Simulation summary

Within r2SCAN+rVV10, RuAl(110) in contact with HfN(110) (rock salt type) is found to have a work of interfacial separation per unit area of 3.65 J/m^2, a work of adhesion (limited to the metal's work of cohesion) of 3.65 J/m^2, a Young contact angle θ<sub>Y</sub> of 69.4 ° and an equilibrium interface separation d<sub>eq</sub> of 2.16 Å.
Within r2SCAN+rVV10, face-centered cubic Ac(111)/monoclinic ZnSiO<sub>3</sub>(110) (remark: this method failed a lab check: work of separation) is found to have an interface separation energy of 2.30 J/m^2.
Within r2SCAN+rVV10, hexagonal ZnS(10-10) [4H polytype]/orthorhombic CuSbS<sub>2</sub>(001) is found to have an interface separation energy of 0.616 J/m^2, a minimum interfacial distance of 2.26 Å and an interface dipole potential of 0.453 eV.
Within r2SCAN+rVV10, orthorhombic NiSi(001)/rhombohedral CdCl<sub>2</sub>(0001) (remark: this method failed a lab check: work of separation) is found to have an interface separation energy of 0.350 J/m^2.
hexagonal ZnO(11-20)/kesterite-type Cu<sub>2</sub>ZnSnS<sub>4</sub>(100) was studied in r2SCAN+rVV10, where its interface separation energy equals 0.957 J/m^2, its minimum interfacial distance equals 1.96 Å and its interface dipole potential equals 0.361 eV.
cubic GaN(110)/cubic CuCl(110) was studied in r2SCAN+rVV10, where its interface separation energy equals 1.31 J/m^2, its minimum interfacial distance equals 1.89 Å and its interface dipole potential equals -0.462 eV.
Within r2SCAN+rVV10, hexagonal Si<sub>3</sub>N<sub>4</sub>(0001)/rhombohedral GeSb<sub>2</sub>Te<sub>4</sub>(0001), fit 2 is found to have an interface separation energy of 0.908 J/m^2, a minimum interfacial distance of 2.59 Å and an interface dipole potential of 1.77 eV.
orthorhombic LiC(101)/tetragonal SnO<sub>2</sub>(100) was studied in r2SCAN+rVV10, where its interface separation energy equals 0.942 J/m^2, its minimum interfacial distance equals 1.81 Å and its interface dipole potential equals -2.42 eV.
Fm-3m CaO(100) on R-3m MgAl2Se4(0001) was studied in r2SCAN+rVV10, where its interface separation energy equals 0.33 J/m^2, its minimum interfacial distance equals 3.24 Å and its interface dipole potential equals 0.05 eV.
tetragonal BiOCl(001)/rhombohedral Sb<sub>2</sub>Te<sub>3</sub>(0001) was studied in r2SCAN+rVV10, where its interface separation energy equals 0.25 J/m^2 and its minimum interfacial distance equals 3.67 Å.
Ru(0001) in contact with In<sub>2</sub>O<sub>3</sub>(11−20) (corundum structure) was studied in r2SCAN+rVV10 (remark: this method failed a lab check: a work of adhesion's change between two substrates), where its work of interfacial separation per unit area equals 2.09 J/m^2, its work of adhesion (limited to the metal's work of cohesion) equals 2.09 J/m^2 and its Young contact angle θ<sub>Y</sub> equals 111 °.
P4/nmm AgLaOS(001) on Fm-3m YN(100) was studied in r2SCAN+rVV10, where its interface separation energy equals 1.68 J/m^2, its minimum interfacial distance equals 2.18 Å and its interface dipole potential equals 1.05 eV.